Calculated properties

Calculations on W₂Zn₃TeO₁₂ (P2/c, monoclinic) with HSE06 yield a total spin moment of 0.00 μB/formula unit.
Calculations on GaNiZr (P-62m, hexagonal) with PBE yield a total spin moment of 0.00 μB/formula unit.
With PBE, we obtain for VPtSi (F-43m, cubic) (remark: another spin order may be lower) a total spin moment of 1.69 μB/formula unit.
With HSE06+D3, we obtain for CuOsTi₄ (Cmmm, orthorhombic) a total spin moment of 0.00 μB/formula unit.
With PBE, we obtain for VNaCs₂S₄ (Fddd, orthorhombic) a total spin moment of 0.00 μB/formula unit.
Calculations on PbC₄O₄ (P4/mmm, tetragonal) with r2SCAN yield a total spin moment of 0.00 μB/formula unit.
With HISS, we obtain for PdCo₂Y₃ (P4/mmm, tetragonal) a total spin moment of 1.01 μB/formula unit.
Calculations on Ag₃₂ZrSc₃₁ (Im-3m, cubic) with r2SCAN (remark: the magnetic order is undecided) yield a total spin moment of 0.00 μB/formula unit.
With r²SCAN+U, we obtain for InFeZnO₄ (R3m, rhombohedral) a total spin moment of 0.00 μB/formula unit.
With r²SCAN+rVV10, we obtain for Ni₆Rh₃Sc₂Y (C2/m, monoclinic) (remark: another spin order may be lower) a total spin moment of 3.38 μB/formula unit.
With r²SCAN+rVV10, we obtain for Be₃PoTe₂ (P3m1, trigonal) a total spin moment of 0.00 μB/formula unit.
With r2SCAN, we obtain for Sn₂Pd₂U (I4/mmm, tetragonal) a total spin moment of 0.00 μB/formula unit.
With PBE, we obtain for WFe2 (Fd-3m) a total spin moment of 2.42 μB/formula unit.
Calculations on Ta₃NaN₅ (Cmcm, orthorhombic) with r2SCAN yield a total spin moment of 0.00 μB/formula unit.
Calculations on dolomite-type SrSn(BO3)2 (R-3) with r²SCAN+rVV10 yield a total spin moment of 0.00 μB/formula unit.
Calculations on PdTiRuO6 (Cmmm) with r2SCAN yield a total spin moment of 0.00 μB/formula unit.
With r2SCAN, we obtain for YAgAl2 (R-3m) a total spin moment of 0.00 μB/formula unit.
Calculations on SrSb₃ (C2/m, monoclinic) with r2SCAN yield a total spin moment of 0.00 μB/formula unit.
With r²SCAN+rVV10, we obtain for MnK₃S₃ (P2₁/c, monoclinic) a total spin moment of 0.00 μB/formula unit.
With r²SCAN+rVV10, we obtain for Sc3TaC3 (R3m) (remark: the magnetic order is undecided) a total spin moment of 0.43 μB/formula unit.
Calculations on Ca2LaAlO5 (P4mm) with r2SCAN yield a total spin moment of 0.00 μB/formula unit.
Calculations on ScSr₂O₃Cl (I4mm, tetragonal) with r2SCAN yield a total spin moment of 0.00 μB/formula unit.
Calculations on Re2MnO6 (P42/mnm) with r2SCAN (remark: another spin order may be lower) yield a total spin moment of 3.14 μB/formula unit.
With r2SCAN, we obtain for FeEuO₂ (P4/mmm, tetragonal) a total spin moment of 3.29 μB/formula unit.